Formula & Space group & Theory & Remark & Result \\
\hline
Li2CoH2 & I4/mmm & r2SCAN+rVV10 & - & unit cell volume (Z = 2) 82.20 Å³ \\
PtPdIr2Si4 & Pm & DFT-PBE & - & unit cell volume (Z = 1) 119.1 Å³; volume per atom 14.88 Å³ \\
LaPd2P2 & I4/mmm & DFT-r2SCAN & - & unit cell volume 176.4 Å³; number of formula units Z 2 \\
Si4Ge3Sn & Pm & r2SCAN-L & - & unit cell volume 182.5 Å³; number of atoms in the cell 8 \\
C6H8As2O4 & P21/c & HSE06+D3(BJ) & - & unit cell volume (Z = 2) 435.0 Å³ \\
UCu2Si2 & I4/mmm & DFT-r2SCAN & - & unit cell volume (10 atoms) 158.5 Å³; volume per atom 15.85 Å³ \\
Ga2O2ClBr & Pmm2 & r2SCAN+D3(BJ) & - & unit cell volume 100.7 Å³; number of formula units Z 1 \\
ScCuGe & P6_3/mmc & DFT-r2SCAN & - & unit cell volume 99.17 Å³; number of atoms in the cell 6; volume per atom 16.53 Å³ \\
TiSe & Pm-3m & PET-OMat-S (machine-learned potential) & - & unit cell volume (2 atoms) 32.99 Å³ \\
Zn2STe & P-4m2 & DFT-PBEsol & - & unit cell volume 93.15 Å³; number of formula units Z 1 \\
ScReNi4 & F-43m & DFT-r2SCAN & - & unit cell volume 302.4 Å³; number of atoms in the cell 24 \\
In3Al2P5 & I-4m2 & DFT-PBEsol & doubtful: it relaxed to a cell whose proportions differ from the given one's by over 8% & unit cell volume (20 atoms) 465.8 Å³ \\
Mg2Pb2SnS5 & R3m & r2SCAN+rVV10+SOC & - & unit cell volume (hexagonal axes) 668.9 Å³; number of formula units Z 3 \\
LiBaPt2Al2 & P-3m1 & r2SCAN+rVV10 & - & unit cell volume (6 atoms) 123.2 Å³ \\
BiIrS3 & R-3 & rev-vdW-DF2 & - & unit cell volume (hexagonal axes, Z = 6) 660.9 Å³; volume per atom 22.03 Å³ \\
MnCo2Al & Fm-3m & HISS & doubtful & unit cell volume (16 atoms) 220.5 Å³ \\
NaPtH2 & P4/mmm & DFT-r2SCAN & - & unit cell volume (4 atoms) 44.52 Å³ \\
ScPdB & Pmmm & DFT-r2SCAN & - & unit cell volume (24 atoms) 320.9 Å³; volume per atom 13.37 Å³ \\
CsRbCd2Br6 & Fm-3m & rev-vdW-DF2 & - & unit cell volume 1361 Å³; number of atoms in the cell 40; volume per atom 34.02 Å³ \\
Cu4Al4S4TeSe3 & Pm & DFT-r2SCAN & - & unit cell volume 329.7 Å³; number of atoms in the cell 16 \\
GeSi3C3Sn & P3m1 & GFN1-xTB (tight binding) & - & unit cell volume 114.6 Å³; number of atoms in the cell 8 \\
Hf2AgAuCu8 & P-4m2 & DFT-PBEsol & - & unit cell volume (12 atoms) 161.3 Å³ \\
Co2NiGe & Fm-3m & DFT-PBEsol & - & unit cell volume (16 atoms) 176.1 Å³; volume per atom 11.01 Å³ \\
wurtzite CdTe & P6_3mc & HSE12 & - & unit cell volume (Z = 2) 140.5 Å³ \\
YBiO3 & R3c & DFT-r2SCAN & - & unit cell volume (hexagonal axes, 30 atoms) 477.0 Å³ \\
MgZn & Cmmm & PET-MAD-S 1.6 (machine-learned potential) & - & unit cell volume 138.1 Å³; number of formula units Z 4 \\
Ruddlesden-Popper Sr3Cr2O7 & - & r2SCAN+U & - & unit cell volume 294.2 Å³; number of atoms in the cell 24 \\
CdI2-type TiCl2 & - & PBE0 & - & unit cell volume 79.95 Å³; number of atoms in the cell 3 \\
MnCo & Pm-3m & DFT-r2SCAN & - & unit cell volume (Z = 1) 22.92 Å³ \\
CuAlSeS & Pm & optPBE-vdW & - & unit cell volume (8 atoms) 203.5 Å³ \\
GdSbTe3 & R3m & r2SCAN+rVV10 & - & unit cell volume (hexagonal axes, Z = 3) 505.8 Å³ \\
xenotime YPO4 & - & DFT-r2SCAN & - & unit cell volume 287.2 Å³; number of atoms in the cell 24 \\